We ran DFT-PBEsol on orthorhombic TiLa2O5 and found that its unit cell volume is 485.7 Å³ and its number of atoms in the cell is 32.
When ordered Hf0.25Zr0.5Ti0.25O2 (space group I-42m) is calculated with SevenNet-l3i5 (machine-learned potential), the volume of the unit cell (24 atoms) is 271.6 Å³ and the volume per atom is 11.32 Å³.
We ran DFT-r2SCAN on Ta5C3P2 (space group R-3m) and found that its conventional cell volume (hexagonal axes) is 387.0 Å³, its number of formula units Z is 3 and its volume per atom is 12.90 Å³.
We ran DFT-PBE on K2TaSbO6 (space group P4/mmm) and found that its volume of the conventional unit cell is 130.2 Å³, its number of atoms in the cell is 10 and its volume per atom is 13.02 Å³.
When Ti2MgC (space group R3m) is calculated with DFT-HSE06, the unit cell volume (hexagonal axes, Z = 3) is 183.2 Å³ and the volume per atom is 15.27 Å³.
We ran DFT-HSE06 on CdBeSi2P4 (space group I-4) and found that its unit cell volume (Z = 2) is 300.7 Å³.
We ran DFT-PBE on B2NP (space group P3m1) and found that its volume of the unit cell (Z = 1) is 35.37 Å³.
We ran MACE-MPA-0 (machine-learned potential) on Ta2S5 (space group Cmmm) and found that its unit cell volume is 347.8 Å³, its number of formula units Z is 2 and its volume per atom is 24.85 Å³.
When AuCaAs (space group P-6m2) is calculated with DFT-PBEsol, the conventional cell volume (Z = 1) is 66.67 Å³ and the volume per atom is 22.22 Å³.
When OsS2 (space group Pnnm) is calculated with SevenNet-l3i5 (machine-learned potential), the unit cell volume is 94.11 Å³ and the number of formula units Z is 2.
We ran r²SCANh on MnPo (space group P4/nmm) and found that its unit cell volume (4 atoms) is 134.1 Å³.
We ran DFT-r2SCAN on Pt5Rh (space group P2/m) and found that its cell volume V is 90.19 Å³ and its number of atoms in the cell is 6.
When TaNb2C3 (space group P-62c) is calculated with DFT-HSE06, the unit cell volume (12 atoms) is 143.8 Å³ and the volume per atom is 11.98 Å³.
When UAg2O4 (space group I4/mmm) is calculated with MACE-MPA-0 (machine-learned potential), the unit-cell volume (Z = 2) is 227.5 Å³.
When Ti2WV3C6 (space group P-3m1) is calculated with DFT-PBEsol, the unit cell volume is 112.3 Å³ and the number of formula units Z is 1.
When GaInLa2O6 (space group R-3) is calculated with DFT-PBEsol, the unit cell volume (hexagonal axes) is 384.4 Å³ and the number of formula units Z is 3.